| Compound | Symmetry | System | Theory | Remark | Result |
|---|---|---|---|---|---|
| TaP2 | C2/m, #12 | - | r²SCAN | - | ratio of absorption cross-section to particle volume for a small sphere suspended in water at wavelengths of 400 to 700 nm 7.1 μm²/μm³; ratio of absorption cross-section to particle volume for a small sphere suspended in water at wavelengths of 700 to 1350 nm 2.7 μm²/μm³ |
| SrCa3Co | P21/m | - | r²SCAN | - | magnitude of the Co quadrupole coupling constant 26.8 MHz; highest zero-field quadrupole resonance frequency of the Co nuclei 5.45 MHz |
| MgPd4PtAs | P4/mmm | - | r²SCAN | - | magnitude of the As quadrupole coupling constant 18.5 MHz; highest zero-field quadrupole resonance frequency of the As nuclei 9.24 MHz |
| ZrTi2S | Pnma, #62 | - | r²SCAN | - | first-neighbor distance r(Ti–S) 2.49 Å; first-neighbor distance r(Zr–S) 2.65 Å |
| Mn2HF3 | P42/m, #84 | - | r2SCAN+U | - | average volume per atom 12.3 A^3/atom |
| CuGa3P2Se2 | P-4m2 | - | Boltzmann equation in r2SCAN | - | wave-like tunneling fraction of the lattice thermal conductivity at 300 K from the Boltzmann transport equation with r2SCAN 0.90 %; highest-to-lowest directional ratio of lattice thermal conductivity κl at 300 K obtained by solving the BTE with r2SCAN force constants 1.82; 300 K lattice thermal conductivity (LTC) in the lowest-κ direction from r2SCAN Boltzmann transport calculations 6.89 W/m-K; mean ratio of phonon line width to phonon frequency at 300 K (DFT-BTE, r2SCAN) 1.36 %; average lattice thermal conductivity at 300 K (r2SCAN) 10.64 W/m-K |
| SrCu2Zn2 | C2/c | - | r²SCAN | - | width of the hyperbolic region 0.00 eV; mean imaginary dielectric constant ε₂ due to interband transitions at wavelengths of 800 to 2500 nm 46 |
| Mn4Cu3Ga | P4/mmm, #123 | - | r²SCAN | - | ΔHf -0.09 eV/atom |
| LaNi4Al | Cmmm | - | r²SCAN | - | ρλ along the worst axis 23.7 ×10⁻¹⁶ Ω m² |
| BaTi(BO3)2 | P-31c | - | HSE06 | - | Heyd–Scuseria–Ernzerhof (HSE06) bulk modulus B 107 GPa; HSE06 shear modulus G 40 GPa; HSE06 Young's modulus 107 GPa |
| SnNb(PO4)2 | C2/m | - | r²SCAN | - | Néel temperature 15 K; mean-field transition temperature TMF 43 K; Curie–Weiss temperature -43 K; energy width of the spin-wave spectrum 23 meV; maximum magnon velocity 16 km s⁻¹ |
| Zn2SnSiAs4 | I-4, #82 | point defect V(As) | HSE06 | - | transition level ε(+/0) measured from the VBM 0.53 eV; transition level ε(+/0) measured down from the CBM 0.83 eV; transition level ε(0/-) measured from the VBM 0.90 eV; transition level ε(0/-) measured down from the CBM 0.46 eV |
| Ti3AgS6 | P-31c, #163 | neutral point defect Ti(i), 40-atom cell, from the pure elements | SevenNet-l3i5 (machine-learned potential) | - | defect formation enthalpy ΔHf -1.57 eV |
| POF | P21, #4 | +1.2% uniaxial strain along [001] | HSE06+BSE | - | lowest direct exciton binding energy 1.627 eV; first bright exciton energy EX 4.024 eV; BSE refractive index at 589 nm 1.802 |
| SrAu3Al4 | P4/mmm, #123 | - | r²SCAN | - | strontium electric field gradient (Vzz) 4.86 ×10²¹ V/m²; strontium electric field gradient (EFG) asymmetry parameter 0.00; magnitude of the Sr quadrupole coupling constant 35.8 MHz; highest zero-field quadrupole resonance frequency of the Sr nuclei 5.97 MHz; aluminum electric field gradient (Vzz) 0.88 ×10²¹ V/m²; aluminum electric field gradient (EFG) asymmetry parameter 0.22 |
| Hf4NiAuP2 | Pm, #6 | - | r²SCAN | - | ΔHf -0.94 eV/atom |
| BaGeOF4 | Pbcm | electrons | r2SCAN with spin–orbit coupling | - | Seebeck coefficient α for a doping density of 1e+18/cm³ at 900 K -568 μV K⁻¹; Seebeck coefficient α for a doping density of 1e+19/cm³ at 900 K -371 μV K⁻¹; Seebeck coefficient α for a doping density of 1e+20/cm³ at 900 K -185 μV K⁻¹; Seebeck coefficient α for a doping density of 1e+21/cm³ at 900 K -57 μV K⁻¹ |
| BaP4Te2 | Pnma, #62 | point defect Ge(P), site 4c at 0.38 0.25 0.12 | r2SCAN+rVV10 with HSE06 band edges | - | unpaired electron count at charge +1 0.00; unpaired electron count at charge 0 1; unpaired electron count at charge -1 0.00 |
| KGeSb | P63mc, #186 | - | PBEsol | - | elastic stiffness c33 44.10 GPa; elastic stiffness c44 15.69 GPa; Poisson's ratio νH in the Hill approximation 0.243; speed of sound (longitudinal, polycrystalline) 3.552 km s⁻¹; isotropic aggregate VS 2.069 km s⁻¹; θD from the mean sound velocity 217.3 K |
| Sr2RhTaO6 | I4/m | Rh on Sr's site | r2SCAN with HSE06 band edges | - | unpaired electron count at charge +1 0.00; unpaired electron count at charge 0 1; unpaired electron count at charge -2 1 |
| Ta2V3Ni | R-3m, #166 | - | r²SCAN | - | 11 component of the elastic stiffness tensor in Voigt notation 323 GPa; 12 component of the elastic stiffness tensor in Voigt notation 159 GPa; 13 component of the elastic stiffness tensor in Voigt notation 151 GPa; 33 component of the elastic stiffness tensor in Voigt notation 390 GPa; 44 component of the elastic stiffness tensor in Voigt notation 87.1 GPa; 14 component of the elastic stiffness tensor in Voigt notation 3.8 GPa |
| Ba4PdTeI2 | P2/m, #10 | - | r2SCAN+rVV10 | - | Te 5p PDOS per atom integrated over occupied states 5.4; occupied Te 5p band center relative to the Fermi level -3.48 eV; I 5p PDOS per atom integrated over occupied states 5.7; occupied I 5p band center relative to the Fermi level -5.23 eV |
| CsInNpBr6 | P312, #149 | - | r2SCAN+U | - | ⟨V_Bader⟩(Cs) 41.2 Å3; ⟨V_Bader⟩(In) 32.0 Å3; ⟨V_Bader⟩(Np) 19.8 Å3; ⟨V_Bader⟩(Br) 43.2 Å3 |
| CsRb2V3F12 | P-1, #2 | - | r2SCAN+U | - | cesium electric field gradient (Vzz) -7.71 ×10²¹ V/m²; cesium electric field gradient (EFG) asymmetry parameter 0.59; magnitude of the Cs quadrupole coupling constant 0.640 MHz; highest zero-field quadrupole resonance frequency of the Cs nuclei 0.132 MHz; rubidium electric field gradient (Vzz) -2.63 ×10²¹ V/m²; rubidium electric field gradient (EFG) asymmetry parameter 0.29 |
| Fr6Br3Cl2 | C2/m, #12 | - | r2SCAN+rVV10 | - | ΔHf -1.84 eV/atom |
| PbTi3O7 | P21/m, #11 | - | HSE06 | - | maximum directional lattice thermal conductivity κ_lat at T = 300 K (BTE with HSE06 force constants) 3.87 W/m-K |
| SrCa3TeS3 | Amm2, #38 | - | PBEsol | - | incompressibility 52 GPa |
| C6H12MnN8O2 | C2/c, #15 | - | r2SCAN+rVV10 | - | specific isochoric heat capacity cv at T = 298 K 1.12 kJ/(kg K) |
| Mg2V2O7 | P-1 | N on O's site, site 2i at 0.29 0.58 0.04 | r2SCAN with HSE06 band edges | further charges may be stable | transition level ε(3+/+) measured from the VBM 1.39 eV; transition level ε(3+/+) measured down from the CBM 2.93 eV; transition level ε(+/-) measured from the VBM 2.14 eV; transition level ε(+/-) measured down from the CBM 2.18 eV |
| Bi3MnO7 | Pm, #6 | - | r2SCAN+U | - | magnetic moment 0.00 μB per atom |
| Zn3SeS2 | Cc, #9 | - | r²SCAN | - | shear modulus G 34 GPa; modulus of elasticity 88 GPa |
| YMg2Rh | Cmcm, #63 | - | r²SCAN | - | Y 4d PDOS per atom integrated over occupied states 2.3; occupied Y 4d band center relative to the Fermi level -1.91 eV; Rh 4d PDOS per atom integrated over occupied states 8.8; occupied Rh 4d band center relative to the Fermi level -2.27 eV |